Simulation summary

1. Li2MnFeO4 (I-4m2): PBE volume of the unit cell 143.3 Å³, number of atoms in the cell 16, volume per atom 8.955 Å³
2. LiAlS2 (P-3m1): LDA volume of the unit cell 60.34 Å³, number of atoms in the cell 4, volume per atom 15.09 Å³
3. K3FeAs2O6 (P-3m1): r²SCAN+U volume of the conventional unit cell 187.3 Å³, number of atoms in the cell 12
4. TiNbTe2Se2 (P2/m): r²SCAN+rVV10 conventional cell volume 147.6 Å³, number of atoms in the cell 6
5. InSb (R-3m): r²SCAN+rVV10 unit-cell volume (hexagonal axes, Z = 12) 840.5 Å³
6. MgMn4Sn (F-43m): LDA volume of the unit cell (24 atoms) 302.3 Å³
7. ZnAl3 (P-6m2): HSE06 volume of the unit cell (Z = 1) 65.14 Å³
8. Sr2Ir4InGe3 (P-4m2): r2SCAN volume of the conventional unit cell 194.9 Å³, number of formula units Z 1, volume per atom 19.49 Å³
9. Ge5C (Imm2): GFN1-xTB (tight binding) unit cell volume (12 atoms) 240.5 Å³
10. Rb2HfF6 (P-3m1): r²SCAN+rVV10 unit cell volume 148.7 Å³, number of atoms in the cell 9, volume per atom 16.52 Å³
11. Ag2CdSiSe4 (I-42m): PBEsol unit cell volume 399.3 Å³, number of formula units Z 2, volume per atom 24.96 Å³
12. AgIn3As2Se2 (P-4m2): PBEsol cell volume 222.5 Å³, number of atoms in the cell 8
13. CoPb (Immm): r2SCAN conventional cell volume 838.0 Å³, number of atoms in the cell 40
14. Sr2RhSbO6 (P21/c): r2SCAN unit cell volume 251.8 Å³, number of atoms in the cell 20
15. NaAsSe2 (Pm): r2SCAN conventional cell volume (4 atoms) 102.6 Å³
16. AcBiFe2O6 (Imm2): r²SCAN+U volume of the conventional unit cell (Z = 2) 255.6 Å³
17. AlGa3TeSeS2 (Cm): r²SCAN+D3(BJ) volume of the conventional unit cell (16 atoms) 391.6 Å³, volume per atom 24.48 Å³
18. alpha-B2O3 (P3_121): HSE06 unit cell volume (15 atoms) 143.1 Å³
19. ordered Hf0.5Zr1.5ZnIn (I4mm): PET-OMAD-S (machine-learned potential) conventional cell volume (16 atoms) 310.1 Å³, volume per atom 19.38 Å³
20. PbHg4SeTe4 (R3m): optB88-vdW unit cell volume (hexagonal axes) 1148 Å³, number of atoms in the cell 30
21. CdZn2S3 (P3m1): PET-OMat-S+D3(BJ) (machine-learned potential) conventional cell volume 127.6 Å³, number of formula units Z 1
22. alpha′-P4Se3 (Pnma): r²SCAN+rVV10 cell volume V (56 atoms) 1489 Å³
23. AgTlSiP2 (C2/m): r2SCAN unit cell volume 491.4 Å³, number of formula units Z 4
24. M'-YTaO4: HSE06 unit cell volume 147.1 Å³, number of formula units Z 2